We ran r²SCAN on Fe2La3O10 (space group No. 12) and found that its E_form is -2.47 eV/atom. We ran PET-OMat-S (machine-learned potential) on Al2CuPt2Ti (space group No. 10) and found that its wavenumber of the lowest-lying optical phonon at the Brillouin zone centre (negative if imaginary) is 29.52 cm^-1. We ran MACE-MPA-0 (machine-learned potential) on BiTi7 (space group No. 139) ((110) biaxial strain, ε = -3%) and found that its volume per atom is 17.3 A^3/atom. We ran HSE06 on a Pb-for-Zn substitution in GaInZnO4 (space group No. 160) (remark: further charges may be stable) and found that its transition level ε(2+/+) measured from the VBM is 1.99 eV, its transition level ε(2+/+) measured down from the CBM is 1.04 eV, its transition level ε(+/0) measured from the VBM is 2.21 eV and its donor ionization energy (+/0) is 0.82 eV. We ran r²SCAN+rVV10 on CeLi3Te3 (space group No. 148) and found that its net magnetization is 0.00 μB/atom. We ran r²SCAN on Cu2GeF6 (space group P42/mnm) and found that its reflectance at a wavelength of 450 nm is 7 %, its reflectance at a wavelength of 550 nm is 8 %, its reflectance at a wavelength of 633 nm is 8 % and its reflectance at a wavelength of 650 nm is 8 %. We ran HISS on LaYCd6 (space group P4/mmm) (1 + 1 superlattice) and found that its theoretical band gap E_g is 0.00 eV. When Sn2SrCs2Se2S2 (space group No. 12) is calculated with HSE06, the theoretical band gap E_g is 1.57 eV. We ran r²SCAN+rVV10 on La6SiP4 (space group No. 63) and found that its E_form is -1.49 eV/atom. When SnMnZnO4 (space group No. 91) is calculated with r²SCAN+U, the AFM–PM transition temperature T_N is 27 K, the mean-field ordering temperature is 50 K, the Weiss constant θ is -66 K, the magnon band width is 5.0 meV and the speed of the fastest magnons is 1.6 km/s. We ran HSE06 on FrCrF4 (space group P-62m) and found that its theoretical smallest direct band-gap energy E_g,dir is 5.04 eV and its theoretical band gap including spin-orbit coupling is 5.03 eV. We ran r²SCAN+rVV10 shifted to the HSE06 gap on AlBa3Sb3 (space group No. 64) and found that its theoretical offset of the absorption onset above the band gap is 0.22 eV, its direct optical absorption onset E_onset at 10 μm⁻¹ is 1.75 eV, its α at 589 nm (direct transitions only) is 18 per μm and its photovoltaic efficiency limit of a 0.5 μm film from direct optical transitions is 25.6 %. When CsTlTcFCl5 (space group P4mm) is calculated with PBEsol, the electronic density of states near the Fermi level (within about 0.4 eV) is 0.849 states/eV per atom, the highest Γ-point phonon frequency of the simulation cell is 551.4 cm^-1 and the energy difference ΔE with respect to the Imm2 ordered configuration is -11.43 meV per atom. When Pd3Zr2Mg (space group No. 123) is calculated with r²SCAN, the reflectance at a wavelength of 450 nm is 34 %, the reflectance at a wavelength of 550 nm is 52 %, the reflectance at a wavelength of 633 nm is 64 % and the reflectance at a wavelength of 650 nm is 66 %. We ran r²SCAN on Ga4Ca3Si2 (space group No. 12) and found that its E_form is -0.46 eV/atom. We ran r²SCAN on Pt9Fe2W (space group No. 123) and found that its N(E_F) including spin-orbit coupling is 0.65 per eV per atom and its cohesive energy per atom with spin-orbit coupling (SOC) is 5.52 eV/atom.